Calculated properties

## MgMn2O8 (space group P-3m1, #164)
r²SCAN+rVV10 results
effective mass of electrons in the (001) plane: 3.6 m_e
electron effective mass me* along the c direction: 2.8 m_e

## AuGaGe (space group P63mc)
r2SCAN results
magnitude of CQ(Ge): 10.8 MHz
position of the highest-frequency peak in the germanium NQR spectrum: 1.80 MHz

## CaZnGe2O6 (space group C2/c)
r²SCAN shifted to the HSE06 gap results
direct absorption onset at α = 1 μm⁻¹: 4.93 eV
calculated E_onset − Eg: 0.04 eV
direct absorption onset at α = 10 μm⁻¹: 5.90 eV
coefficient of direct absorption for 589 nm light: 0.00 per μm
ideal solar cell efficiency η (thickness L = 0.5 μm, direct absorption): 0.0 %

## LiTl2AlCl6 (space group Fm-3m, #225)
r2SCAN results
principal component of the electric field gradient at the lithium site: 0.00 ×10²¹ V/m²
principal component of the electric field gradient at the thallium site: 0.00 ×10²¹ V/m²
principal component of the electric field gradient at the aluminum site: 0.00 ×10²¹ V/m²
principal component of the electric field gradient at the chlorine site: 10.8 ×10²¹ V/m²
asymmetry parameter of the electric field gradient at Cl: 0.00
magnitude of CQ(Cl): 21.3 MHz

## Cs4CdNi3F12 (space group R-3m, #166)
HSE06 results
calculated electronic band gap: 5.90 eV

## Cs2PbFeBr6 (space group Immm, #71)
r²SCAN+U+rVV10 results
volume per atom: 34.6 Å³ per atom

## silver vanadium phosphorus oxide (space group C2/m, #12), hole-type charge carriers
HSE06 + spin-orbit coupling results
remark: The holes are so heavy that they may hop rather than move in bands, which the calculation assumes
max. power factor/τ (T = 300 K): 8.0 ×10¹⁰ W/(m K² s)
max. power factor/τ (T = 600 K): 11 ×10¹⁰ W/(m K² s)
max. power factor/τ (T = 900 K): 11 ×10¹⁰ W/(m K² s)

## Zr2AlGe (space group P21/m)
r2SCAN results
reflectivity (450 nm): 46 %
reflectivity (550 nm): 47 %
reflectivity (633 nm): 47 %
reflectivity (650 nm): 47 %

## LiBa23Sr6O30 (space group P1, #1)
PBE0 results
volume per atom: 20.2 Å³ per atom

## cubic HfO2 (space group Fm-3m)
r2SCAN results
remark: without LO-TO splitting
highest phonon wavenumber at q = 0 (without LO–TO splitting): 593 cm-1
lab value: HfO2 (monoclinic, P21/c): highest zone-centre phonon = 774 cm⁻¹ (highest Raman-active mode, Raman spectroscopy)

## CaIn2As2 (space group R-3m, #166), conduction-band electrons
r²SCAN + spin-orbit coupling results
remark: The undoped crystal's own electrons and holes change the coefficient by 10 μV/K or more up to 10¹⁸ per cm³ at 600 K and up to 10¹⁹ at 900 K, and the second set's often at heavier doping and lower temperature too. Those values hang on the gap, and on giving electrons and holes the same relaxation time. r2SCAN usually makes a gap too narrow. HSE06 gives these bands a gap of 0.44 eV
S (900 K, doping 1e+18 cm⁻³): -94 μV/K
S (900 K, doping 1e+19 cm⁻³): -277 μV/K
S (900 K, doping 1e+20 cm⁻³): -171 μV/K

## Ta4Nb3Ru (space group P4/mmm, #123)
r2SCAN results
Im ε_inter at ħω = 3 eV: 16
Im ε_inter at ħω = 5 eV: 18

## monoclinic Pd5B2(100)/tetragonal SnO2(101) junction
r²SCAN+rVV10 results
remark: this method failed a lab check: work of separation
work of separation W_sep: 3.08 J m⁻²

## C49 ZrSi2(010)/cubic BaF2(111) junction
r²SCAN+rVV10 results
remark: this method failed a lab check: work of separation
work of separation W_sep: 0.970 J m⁻²

## GeSbTe3 (space group P21/m), sheet, 2 layers
rVV10 results
cleaving energy: 0.52 J m⁻²

## zirconium diselenide (space group P21/m, #11), T = 600 K
r2SCAN results
phonon thermal conductivity in the a direction inside one 100 nm grain: 1.4 W/m-K
lattice thermal conductivity along the b axis within a single 100 nm grain: 2.2 W/m-K
lattice thermal conductivity along the c axis within a single 100 nm grain: 2.5 W/m-K

## Ag2FeV3O10 (space group Pm, #6)
PBE+U results
volume per atom: 14.0 Å³ per atom

## Ba3Bi2V3O14 (space group P-1)
r2SCAN results
G-modulus: 24 GPa
elastic modulus: 60 GPa

## LaY15O24 (space group C2, #5)
r2SCAN results
lanthanum 5d occupation number per atom: 1.2
mean energy of the filled lanthanum 5d states measured from the valence band edge: -1.90 eV
lanthanum 4f occupation number per atom: 0.2
mean energy of the filled lanthanum 4f states measured from the valence band edge: -0.94 eV
yttrium 4d occupation number per atom: 1.2
mean energy of the filled yttrium 4d states measured from the valence band edge: -1.90 eV

## AlxGa1−xN (x = 0.1875)/In0.125Al0.5Ga0.375N heterojunction grown on Al0.1875Ga0.8125N(10−10)
HSE06 + spin-orbit coupling results
remark: this method failed a lab check: barrier for holes
VBO (Al0.1875Ga0.8125N − In0.125Al0.5Ga0.375N): 0.00472 eV

## Ba2O(O2) (space group C2/m, #12), (1 0 -1)-oriented surface
r²SCAN+rVV10 results
E_surf: 0.46 J m⁻²

## NaCuTiS3 (space group Pnma)
HSE06 results
calculated minimum direct energy gap: 0.96 eV

## Ga4AlSb5 (space group R3m, #160), magnesium on the aluminum site (Mg(Al))
DD-RSH-CAM results
(-1/0) defect level above the top of the valence band: 0.02 eV
(-1/0) defect level below the bottom of the conduction band: 1.05 eV

## Hf5Au2B8 (space group P-3m1, #164)
PBEsol results
mass per unit volume: 13.16 g/cm^3
energy relative to competing phases: 64 meV/atom
Fermi-level density of states: 0.27 per eV per atom

## InxGa1−xP (x = 0.25)/GaAs1−xPx (x = 0.6875) heterojunction grown on GaAs(110)
HSE06 + spin-orbit coupling results
CBO (GaAs0.3125P0.6875 − In0.25Ga0.75P): -0.013 eV
VBO (In0.25Ga0.75P − GaAs0.3125P0.6875): -0.194 eV
calculated band gap Eg of In0.25Ga0.75P: 1.899 eV
calculated band gap Eg of GaAs0.3125P0.6875: 1.692 eV

## YNi2CuGa4 (space group R-3m, #166)
r2SCAN results
bare intraband plasma frequency ħω_p: 5.29 eV
minimum unscreened ħω_p over polarizations: 3.61 eV
lowest-energy plasmon: 14.60 eV
−Re(ε)/Im(ε) at a wavelength of 633 nm: 0.12
fraction of incident sunlight absorbed by an opaque specimen: 39 %
luminous transmittance of a 10 nm thick film: 36 %

## Co4RhPt3 (space group C2/m, #12)
r2SCAN results
unscreened plasma frequency: 5.47 eV
root mean square (RMS) electron velocity on the Fermi surface: 4.71 ×10⁵ m/s
product of resistivity and mean free path: 9.35 ×10⁻¹⁶ Ω m²
minimum plasma energy ħω_p: 4.11 eV
Drude plasma energy (maximum over directions): 6.65 eV
ρλ product along the best axis: 5.99 ×10⁻¹⁶ Ω m²

## CrSn(PO4)2 (space group P21/m)
r²SCAN+U results
bulk modulus K: 42 GPa

## TlFe2AuCl8 (space group P-1, #2)
HSE06 results
max. abs. magnetic moment per Fe atom (within atomic spheres): 3.91 Bohr magnetons
max. abs. magnetic moment per Cl atom (within atomic spheres): 0.16 Bohr magnetons

## Ag2Zn3F8 (space group C2/m), electrons
HSE06 + spin-orbit coupling results
S (300 K, doping 1e+18 cm⁻³): -406 μV/K
S (300 K, doping 1e+19 cm⁻³): -215 μV/K
S (300 K, doping 1e+20 cm⁻³): -69 μV/K

## CsTiF4 (space group P4/nmm)
r²SCAN+U results
magnetic moment: 0.00 μB per atom

## Y2FeAl4Ge2 (space group I4/mmm, #139), (1 0 1)-oriented surface, Al-terminated, with Ge beneath
r2SCAN results
work function φ: 4.02 eV